Calculated properties

GGA-PBEsol predicts that B3PAsSb (Imm2, orthorhombic) (pressurized to 9 GPa) has a lowest optical phonon frequency at Γ (imaginary shown as negative) of 136.8 cm-1, an average κL at room temperature of 224.6 W/mK and a Tr(κL)/3 at room temperature with zero isotopic mass variance of 265.7 W/mK.
r²SCAN+rVV10 predicts that USb (R-3m) has a closest U–Sb contact distance of 3.14 angstrom.
r²SCAN predicts that Hf5Ge3B (P6_3/mcm, hexagonal) has an orbital-resolved DOS at EF for Hf 5d (eV⁻¹ per Hf atom) of 0.76, an orbital-resolved DOS at EF for Ge 4s (eV⁻¹ per Ge atom) of 0.005, an orbital-resolved DOS at EF for Ge 4p (eV⁻¹ per Ge atom) of 0.13 and an orbital-resolved DOS at EF for B 2p (eV⁻¹ per B atom) of 0.28.
r²SCAN predicts that PaF5 (Cmc21) has a theoretical density of 5.26 g/cc, an energy above the convex hull of competing phases of 62 meV per atom and a cohesion energy of 5.72 eV atom⁻¹. Experiment gives PaF5 (tetragonal, I-42d) a density of 6.28 g/cm³.
r²SCAN predicts that Ga2Ba2Ge2As (C2/m, monoclinic) has an orbital-resolved DOS at EF for Ba 5d (eV⁻¹ per Ba atom) of 0.30, an orbital-resolved DOS at EF for Ga 4s (eV⁻¹ per Ga atom) of 0.13, an orbital-resolved DOS at EF for Ga 4p (eV⁻¹ per Ga atom) of 0.27, an orbital-resolved DOS at EF for Ge 4s (eV⁻¹ per Ge atom) of 0.049, an orbital-resolved DOS at EF for Ge 4p (eV⁻¹ per Ge atom) of 0.29 and an orbital-resolved DOS at EF for As 4s (eV⁻¹ per As atom) of 0.071.
r²SCAN predicts that Ni2USi2 (I4/mmm, tetragonal) has an optical reflectivity R at 450 nm of 37 %, an optical reflectivity R at 550 nm of 48 %, an optical reflectivity R at 633 nm of 52 % and an optical reflectivity R at 650 nm of 53 %.
r²SCAN predicts that Sr2AgZn3Sn4 (P-4m2) has a shear elastic modulus of 18.8 GPa, a Young's modulus of 50.4 GPa, a Poisson's coefficient ν of 0.34, a theoretical density of 6.44 g/cc and a bulk modulus (K) of 53.9 GPa.
r²SCAN predicts that Ga2Ti6C (P4/mmm, tetragonal) has an orbital-resolved DOS at EF for Ti 3d (eV⁻¹ per Ti atom) of 0.93, an orbital-resolved DOS at EF for Ga 4s (eV⁻¹ per Ga atom) of 0.009, an orbital-resolved DOS at EF for Ga 4p (eV⁻¹ per Ga atom) of 0.18 and an orbital-resolved DOS at EF for C 2p (eV⁻¹ per C atom) of 0.077.
r²SCAN with hybrid band edges predicts that the a-AlBO3/4H-SiC heterojunction (remark: a learned potential made the glass; this method failed a lab check: barrier for electrons) has an electron injection barrier of 1.786 eV.
r²SCAN gives HfAcKO4 (I4mm, tetragonal) a formation energy of -3.3 eV atom⁻¹.
r²SCAN predicts that RuTi2 (I4/mmm, tetragonal) has an optical reflectivity R at 450 nm of 60 %, an optical reflectivity R at 550 nm of 58 %, an optical reflectivity R at 633 nm of 58 % and an optical reflectivity R at 650 nm of 57 %.
HSE06 with r²SCAN's spin-orbit shift predicts that 1L-YOI/1L-TiNBr has a calculated band gap of TiNBr of 1.60 eV and a calculated band gap of YOI of 4.44 eV.
r²SCAN with spin–orbit coupling predicts that hole transport in VZnO3F (P2_1/m, monoclinic) has a Seebeck coefficient α for a doping density of 1e+18/cm³ at 600 K of 858 uV/K, a Seebeck coefficient α for a doping density of 1e+19/cm³ at 600 K of 660 uV/K, a Seebeck coefficient α for a doping density of 1e+20/cm³ at 600 K of 462 uV/K and a Seebeck coefficient α for a doping density of 1e+21/cm³ at 600 K of 264 uV/K.
GGA-PBEsol predicts that substitutional Sr on the Mo site (Sr_Mo) (site 1 of 2) in MoN (molybdenum mononitride) (P6_3/mmc, hexagonal) (on 1 of 16 sublattice sites) has a ΔE_sub of 1.8 eV.
HSE06+BSE gives rhombohedral KNbO3 (R3m) (+1% uniaxial strain along [1-100]) a refractive index at 589 nm including excitonic effects of 2.363. In the lab, unstrained KNbO3 (amorphous) shows a refractive index of 2.119 (barrier layer amorphised by He ion implantation, waveguide mode profiling).
r²SCAN predicts that ZnSc4S2 (Cmcm, orthorhombic) has a S quadrupolar coupling constant CQ (absolute value) of 0.881 MHz and a frequency of the uppermost S NQR line of 0.496 MHz.
r²SCAN gives IrRu3Y2 (P6_3/mmc, hexagonal) an elastic stiffness constant C11 of 281 GPa, an elastic stiffness constant C12 of 177 GPa, an elastic stiffness constant C13 of 126 GPa, an elastic stiffness constant C33 of 279 GPa and an elastic stiffness constant C44 of 53.1 GPa.
r²SCAN gives Cs2NaAu3C6N6 (P6_3/mmc, hexagonal) an avg. Bader vol. (Cs) of 38.3 Å^3, an avg. Bader vol. (Na) of 8.4 Å^3, an avg. Bader vol. (Au) of 29.7 Å^3, an avg. Bader vol. (C) of 12.0 Å^3 and an avg. Bader vol. (N) of 20.9 Å^3.
r²SCAN predicts that Ba4Tb8Rh14Ir9 (P2/m) has a shear elastic modulus of 45 GPa and a Young's modulus of 122 GPa.
GGA-PBEsol gives TlGeSbCl6 (P312, trigonal) (same cell size and shape as TlGeSbBr6) a lowest optical phonon frequency at Γ (imaginary shown as negative) of -112.4 cm-1, an ε∞ (isotropic average) of 3.822 and a long-wavelength refractive index n∞ averaged over polarisation directions of 1.955.
HSEsol gives HgCdMgTe3 (010) (Cm, monoclinic) (thickness t = 6.9 Å) (remark: doubtful: it includes the strain energy of another functional's geometry) a surface energy per unit area of 0.3 J/m2.
HSE predicts that InPbSe2Br (P2_1/m, monoclinic) has a calculated band gap of 1.8 eV.
r²SCAN predicts that Li6ZnO4 (P42/nmc) (at 300 K) has a phonon thermal conductivity (κph) of 5.8 W/mK, a kL (no isotope scattering) of 6.0 W/mK, a lattice contribution to the thermal conductivity with 100 nm grains of 4.3 W/mK, a lattice thermal diffusivity (D_lat) of 1.7 mm²/s, a volumetric heat capacity at constant volume of 3.38 MJ/(m³ K) and a heat-capacity-weighted mean anharmonic linewidth relative to frequency (%) of 2.7.
r²SCAN gives Ta4GaC3 (P63/mmc) a ρλ along the worst axis of 20.5 ×10⁻¹⁶ Ω m².
HSE gives C10H10F2N2O4 (P21) a calculated band gap of 4.9 eV.
HSE gives LiBF4 (lithium borofluoride) (P3_121, trigonal) an electronic part of the relative permittivity (εel) of 1.66, a RI of 1.29, a birefringence magnitude of 0.003, a below-bandgap Fresnel reflectance of 0.016 and an electronic dipole polarizability of 3.14 Å³ per formula unit.
r²SCAN gives VScSr2O6 (Fm-3m, cubic) an incompressibility of 172 GPa.
HISS gives Fe3Y2Si (10-10) (P6_3/mmc, hexagonal) (thickness t = 13.2 Å) a DOS near EF (about ±0.2 eV) of 0.298 states/eV per atom and a near-EF spin polarization of 8.51 %.
r²SCAN predicts that CuRhNi2 (Cm, monoclinic) has a magnetic polarization J of 0.52 T and a spin polarization of the density of states at the Fermi level of -44 %.
vdW-DF2 predicts that SnCu6TeSe4S4 (Imm2, orthorhombic) has a volume of 24 Å3/atom.
r²SCAN predicts that Si_Ga substitutional defect at the interface between Pd(001) and GaN(0001) (2D concentration of 0.71×10¹⁴ atoms per cm²) (remark: carriers limit the shift; an idealized interface; this method failed its lab check on Si and Ge) has a ΔSBH for electrons (doped − undoped) of -0.28 eV.
r²SCAN predicts that BaNb2O6 (Pbcn) (remark: doubtful) has a CBM effective mass of 3.60 m_0.